orthorhombic La$_{2}$Mn$_{4}$RhB$_{4}$ in Fmmm by r²SCAN (remark: another spin order may be lower) -> net moment per formula unit 7.28 μB
Pd2VTe6 in Pnnm by r2SCAN+rVV10 -> net moment per formula unit 0.00 μB
orthorhombic ThPd in Pnma by PBE -> net moment per formula unit 0.00 μB
monoclinic Al$_{2}$CrN$_{3}$ in C2/m by r²SCAN -> net moment per formula unit 0.00 μB
hexagonal Ni$_{18}$ZnGa$_{11}$Al$_{6}$ in P$\bar{6}$2m by r²SCAN -> net moment per formula unit 0.00 μB
orthorhombic SrCa$_{3}$Pt in Cmmm by r²SCAN -> net moment per formula unit 0.00 μB
tetragonal KNi$_{4}$Te$_{2}$Se$_{2}$ in I4/mmm by r²SCAN -> net moment per formula unit 0.00 μB
K2Zn2W3O12 in C2 by r²SCAN -> net moment per formula unit 0.00 μB